Simulation summary

According to r2SCAN+rVV10, KNaCu6S4 (No. 8) has a net magnetic moment of 0.00 μB/atom. According to revPBE, CaB6 (Pm-3m) has an elastic constant C33 of 419 GPa, an elastic constant C44 of 40.2 GPa and an elastic constant C66 of 40.2 GPa. At the r²SCAN level, Tb4FeGa6Ge6 (No. 229) (remark: 4f moments left out) shows a largest atomic moment of 2.37 μB, a magnetisation of 0.00 T, a size of the spin polarisation at Fermi level of 0.00 % and a lead of parallel spins over the best other order of -127 meV per magnetic atom. According to r2SCAN with HSE06 band edges, F on S's site in ternary skutterudite Ge3Ir2S3 (R-3) (site 18f at 0.03 0.19 0.83, in the growth that favours it most) (remark: further charges may be stable) has a formation energy with Fermi level in mid gap of 1.89 eV. At the r²SCAN level, HfZrO4 (No. 14) shows an electronic permittivity of 4.52, an ionic permittivity of 25.8, a refractive index of 2.13, a birefringence of 0.127, a reflectance below the gap of 0.130 and an electronic polarisability of 9.83 Å³ per formula unit. According to r²SCAN, NaHg2O2I (No. 180) has a highest polar longitudinal frequency of 629 cm-1. According to r2SCAN+rVV10, Sr(NH3)2Br2 (C2/m) has a quadrupole coupling size (N) of 3.54 MHz, a highest NQR line (N) of 2.68 MHz, a field gradient Vzz (Br) of -4.62 ×10²¹ V/m², a field gradient's asymmetry (Br) of 0.27, a quadrupole coupling size (Br) of 34.5 MHz and a highest NQR line (Br) of 17.5 MHz. At the r²SCAN level, Mg6AgGa (No. 139) shows a density of states within about 0.2 eV of the Fermi level of 0.322 states/eV per atom. At the HSE06 level, the (110) surface of Ag2HgGeTe2Se2 (C2) (ending in half a plane of Hg over Se, from the bulk band edges) shows a surface ionization energy of 5.27 eV. According to r²SCAN, La9Ru4In5 (No. 139) has an elastic constant (C11) of 85.0 GPa, an elastic constant (C12) of 33.5 GPa, an elastic constant (C13) of 30.8 GPa, an elastic constant (C33) of 137 GPa, an elastic constant (C44) of 22.5 GPa and an elastic constant (C66) of 10.0 GPa. At the r²SCAN level, Pd4CuAg4 (No. 139) shows a bulk modulus of 142 GPa. At the r2SCAN+U level, CsRb2PuBr6 (No. 14) shows a formation energy of -2.03 eV/atom. At the r2SCAN+rVV10 with HSE06 band edges level, P42/mnm ZnF2(100) on P-4m2 Ga2AsP(100) [zincblende (110)] shows a valence offset (film less substrate) of -3.86 eV and a conduction offset (film less substrate) of 0.54 eV. According to r²SCAN, Au8Ge2Bi (No. 12) has a plasma frequency of 4.77 eV, a rms Fermi velocity of 7.22 ×10⁵ m/s, a resistivity times mean free path of 16.8 ×10⁻¹⁶ Ω m², a lowest plasma frequency of 4.09 eV, a highest plasma frequency of 5.35 eV and a resistivity times mean free path along best axis of 13.5 ×10⁻¹⁶ Ω m². According to r²SCAN, Y3Pd2Si4 (No. 12) has a wavelength (dip in reflectance) of 440 nm and a reflectance (dip in reflectance) of 35 %. At the r2SCAN+rVV10 level, Ba2BiTe4 (No. 12) shows a mean Bader charge (Ba) of 1.39 e, a mean Bader charge (Bi) of 0.67 e and a mean Bader charge (Te) of -0.86 e. According to r2SCAN+rVV10, BaSbO2I (No. 63) has an energy above hull of 0.0 meV/atom, a cohesive energy of 4.54 eV/atom, a density of 5.75 g/cm³ and a formation energy with spin-orbit coupling of -2.095 eV/atom. At the PBEsol level, the neutral point defect S_{i} in Cs2Cd2SPo2 (No. 12) (28-atom cell, from the pure elements) shows a formation energy of 0.53 eV. At the r2SCAN with HSE06 band edges level, the AlGaN2(000-1)/YAu interface (remark: this method failed its lab check) shows an electron barrier of 2.46 eV and a hole barrier of 1.73 eV. At the PBEsol level, a (100)-oriented surface of Cs2ZrCl4Br2 (No. 12) (12.8 Å film) shows a computed band gap of 3.23 eV. According to HSE06, SrHCl (No. 129) has a computed band gap of 5.05 eV. According to r2SCAN+U, CuCoSc2O5 (P3m1) has a formation energy of -2.55 eV/atom. At the r2SCAN+rVV10 level, CsSbCl6 (No. 15) shows a mean Bader charge (Cs) of 0.89 e, a mean Bader charge (Sb) of 2.36 e and a mean Bader charge (Cl) of -0.54 e. According to r2SCAN+U, MgNi4O8 (No. 166) has a volume of 10.3 Å³/atom.